| Formula | Symmetry | Theory | Result |
|---|---|---|---|
| AgAu₂I₃ | Cmc2₁, no. 36 | r²SCAN+rVV10 | formation energy per atom -0.06 eV per atom |
| Tl₃CrBr₃Cl₂ | C2/c, no. 15 | r²SCAN+U+rVV10 | net spin moment 0.00 μB/atom |